{"compound": "Nb3TeS", "space_group": "P2_1/m", "method": "r2SCAN", "free-carrier plasma frequency [eV]": 2.46, "RMS Fermi velocity [×10⁵ m/s]": 2.71, "product of electrical resistivity ρ and carrier mean free path λ [×10⁻¹⁶ Ω m²]": 27.5, "minimum plasma frequency [eV]": 1.72, "largest principal plasma frequency [eV]": 3.02, "resistivity × MFP along the best axis [×10⁻¹⁶ Ω m²]": 22.3}
{"compound": "ScPd7Si2", "space_group": "I4/mmm", "method": "r2SCAN", "free-carrier plasma frequency [eV]": 4.04, "RMS Fermi velocity [×10⁵ m/s]": 6.04, "product of electrical resistivity ρ and carrier mean free path λ [×10⁻¹⁶ Ω m²]": 19.6, "minimum plasma frequency [eV]": 3.76, "largest principal plasma frequency [eV]": 4.17, "resistivity × MFP along the best axis [×10⁻¹⁶ Ω m²]": 18.6}
{"compound": "Sc2AuZn16", "space_group": "R3m", "method": "r2SCAN", "free-carrier plasma frequency [eV]": 3.78, "RMS Fermi velocity [×10⁵ m/s]": 5.41, "product of electrical resistivity ρ and carrier mean free path λ [×10⁻¹⁶ Ω m²]": 20.4, "minimum plasma frequency [eV]": 3.70, "largest principal plasma frequency [eV]": 3.81, "resistivity × MFP along the best axis [×10⁻¹⁶ Ω m²]": 19.4}
{"compound": "Y3Se4", "space_group": "C2/m", "method": "r2SCAN+rVV10", "free-carrier plasma frequency [eV]": 3.22, "RMS Fermi velocity [×10⁵ m/s]": 6.24, "product of electrical resistivity ρ and carrier mean free path λ [×10⁻¹⁶ Ω m²]": 30.4, "minimum plasma frequency [eV]": 2.79, "largest principal plasma frequency [eV]": 3.77, "resistivity × MFP along the best axis [×10⁻¹⁶ Ω m²]": 22.3}
{"compound": "Ti2In2C", "space_group": "R-3m", "method": "r2SCAN", "free-carrier plasma frequency [eV]": 4.47, "RMS Fermi velocity [×10⁵ m/s]": 5.62, "product of electrical resistivity ρ and carrier mean free path λ [×10⁻¹⁶ Ω m²]": 14.8, "minimum plasma frequency [eV]": 2.15, "largest principal plasma frequency [eV]": 5.26, "resistivity × MFP along the best axis [×10⁻¹⁶ Ω m²]": 10.7}
{"compound": "Hf3Ni2Pd2P4", "space_group": "Pm", "method": "r2SCAN", "free-carrier plasma frequency [eV]": 1.06, "RMS Fermi velocity [×10⁵ m/s]": 2.30, "product of electrical resistivity ρ and carrier mean free path λ [×10⁻¹⁶ Ω m²]": 117, "minimum plasma frequency [eV]": 0.82, "largest principal plasma frequency [eV]": 1.23, "resistivity × MFP along the best axis [×10⁻¹⁶ Ω m²]": 94.6}
{"compound": "ScFeNiGe2", "space_group": "I-4m2", "method": "r2SCAN", "free-carrier plasma frequency [eV]": 1.89, "RMS Fermi velocity [×10⁵ m/s]": 2.08, "product of electrical resistivity ρ and carrier mean free path λ [×10⁻¹⁶ Ω m²]": 30.4, "minimum plasma frequency [eV]": 1.83, "largest principal plasma frequency [eV]": 1.92, "resistivity × MFP along the best axis [×10⁻¹⁶ Ω m²]": 29.2}
{"compound": "IrPt2Zn5", "space_group": "I4/mmm", "method": "r2SCAN", "free-carrier plasma frequency [eV]": 6.54, "RMS Fermi velocity [×10⁵ m/s]": 8.77, "product of electrical resistivity ρ and carrier mean free path λ [×10⁻¹⁶ Ω m²]": 10.4, "minimum plasma frequency [eV]": 4.84, "largest principal plasma frequency [eV]": 7.25, "resistivity × MFP along the best axis [×10⁻¹⁶ Ω m²]": 8.27}
{"compound": "CaCo2Ga", "space_group": "P6_3/mmc", "method": "r2SCAN", "free-carrier plasma frequency [eV]": 4.69, "RMS Fermi velocity [×10⁵ m/s]": 6.71, "product of electrical resistivity ρ and carrier mean free path λ [×10⁻¹⁶ Ω m²]": 16.7, "minimum plasma frequency [eV]": 1.04, "largest principal plasma frequency [eV]": 5.69, "resistivity × MFP along the best axis [×10⁻¹⁶ Ω m²]": 11.5}
{"compound": "Zr3Cu4Ga2", "space_group": "C2/m", "method": "r2SCAN", "free-carrier plasma frequency [eV]": 3.09, "RMS Fermi velocity [×10⁵ m/s]": 3.15, "product of electrical resistivity ρ and carrier mean free path λ [×10⁻¹⁶ Ω m²]": 17.5, "minimum plasma frequency [eV]": 2.58, "largest principal plasma frequency [eV]": 3.51, "resistivity × MFP along the best axis [×10⁻¹⁶ Ω m²]": 13.7}
{"compound": "Sc2Ir12P7", "space_group": "P-6", "method": "r2SCAN", "free-carrier plasma frequency [eV]": 2.08, "RMS Fermi velocity [×10⁵ m/s]": 2.36, "product of electrical resistivity ρ and carrier mean free path λ [×10⁻¹⁶ Ω m²]": 30.7, "minimum plasma frequency [eV]": 1.74, "largest principal plasma frequency [eV]": 2.64, "resistivity × MFP along the best axis [×10⁻¹⁶ Ω m²]": 18.1}
{"compound": "ZnGa7Al4", "space_group": "P-1", "method": "r2SCAN", "free-carrier plasma frequency [eV]": 10.23, "RMS Fermi velocity [×10⁵ m/s]": 13.7, "product of electrical resistivity ρ and carrier mean free path λ [×10⁻¹⁶ Ω m²]": 6.87, "minimum plasma frequency [eV]": 9.75, "largest principal plasma frequency [eV]": 10.64, "resistivity × MFP along the best axis [×10⁻¹⁶ Ω m²]": 6.40}
{"compound": "Sc3MgAg2", "space_group": "P4/mmm", "method": "r2SCAN", "free-carrier plasma frequency [eV]": 4.20, "RMS Fermi velocity [×10⁵ m/s]": 4.21, "product of electrical resistivity ρ and carrier mean free path λ [×10⁻¹⁶ Ω m²]": 12.3, "minimum plasma frequency [eV]": 3.79, "largest principal plasma frequency [eV]": 4.39, "resistivity × MFP along the best axis [×10⁻¹⁶ Ω m²]": 11.7}
{"compound": "ordered Ba0.5Sr0.5Ge2", "space_group": "Immm", "method": "r2SCAN", "free-carrier plasma frequency [eV]": 4.61, "RMS Fermi velocity [×10⁵ m/s]": 7.51, "product of electrical resistivity ρ and carrier mean free path λ [×10⁻¹⁶ Ω m²]": 18.0, "minimum plasma frequency [eV]": 2.80, "largest principal plasma frequency [eV]": 5.80, "resistivity × MFP along the best axis [×10⁻¹⁶ Ω m²]": 12.2}
{"compound": "ScRh2Sb", "space_group": "I4/mmm", "method": "r2SCAN", "free-carrier plasma frequency [eV]": 2.79, "RMS Fermi velocity [×10⁵ m/s]": 3.75, "product of electrical resistivity ρ and carrier mean free path λ [×10⁻¹⁶ Ω m²]": 27.3, "minimum plasma frequency [eV]": 1.86, "largest principal plasma frequency [eV]": 4.05, "resistivity × MFP along the best axis [×10⁻¹⁶ Ω m²]": 15.4}
{"compound": "Mn2Pt9Ga", "space_group": "P4/mmm", "method": "r2SCAN", "free-carrier plasma frequency [eV]": 4.57, "RMS Fermi velocity [×10⁵ m/s]": 3.98, "product of electrical resistivity ρ and carrier mean free path λ [×10⁻¹⁶ Ω m²]": 10.3, "minimum plasma frequency [eV]": 4.17, "largest principal plasma frequency [eV]": 4.75, "resistivity × MFP along the best axis [×10⁻¹⁶ Ω m²]": 9.65}